Calculated properties

InCr5Se8 [C2/m] by DFT (r2SCAN) → elastic modulus c11 89.3 GPa, elastic modulus c12 29.6 GPa, elastic modulus c13 34.1 GPa, elastic modulus c22 121 GPa, elastic modulus c23 32.9 GPa, elastic modulus c33 83.1 GPa
NiAs-type PtSb [P63/mmc] by DFT (r2SCAN) → resistivity ρ at 300 K 18.0 μΩ·cm
C4H8Cl2GeO2 [C2/c] by r2SCAN+rVV10 → 4s orbital population per Ge atom (occupied states) 1.8, Ge 4s-band center vs. VBM (occupied states) -5.00 eV, 4p orbital population per Ge atom (occupied states) 1.3, Ge 4p-band center vs. VBM (occupied states) -2.61 eV, 1s orbital population per H atom (occupied states) 0.7, H 1s-band center vs. VBM (occupied states) -5.41 eV
Ag2In2Se3S [C2], self-trapped electron by r2SCAN+rVV10 (remark: no self-trapped carrier was found) → self-trapping energy EST 0.00 eV
I4/mmm TiGa3(001) on P63/mmc Ta3AlC2(0001) by r2SCAN+rVV10 → work of separation W_sep 4.64 J m-2, shortest interatomic distance across the interface 2.64 Å, contact potential difference V_CPD -0.670 eV
KAgAl2Cl8 [R-3] by r2SCAN+rVV10 → Vzz at the K nucleus -0.31 ×10²¹ V/m², electric field gradient asymmetry η at the potassium nucleus 0.00, absolute value of eQV_zz/h at the potassium nucleus 0.459 MHz, highest NQR transition frequency for K 0.229 MHz, Vzz at the Ag nucleus -0.79 ×10²¹ V/m², electric field gradient asymmetry η at the silver nucleus 0.00
GaAlO3 [R32] by DFT (r2SCAN) → Fröhlich coupling constant α for electrons 1.47, electron polaron stabilization energy 135 meV, electron polaron effective mass 0.45 m0, mean LO phonon frequency ωLO 90 meV
SrLaB12 [P4/mmm] by DFT (r2SCAN) → 5d orbital population per La atom (occupied states) 1.6, occupied La 5d band center relative to the Fermi level -4.68 eV, 4f orbital population per La atom (occupied states) 0.2, occupied La 4f band center relative to the Fermi level -3.01 eV, 2p orbital population per B atom (occupied states) 2.5, occupied B 2p band center relative to the Fermi level -5.43 eV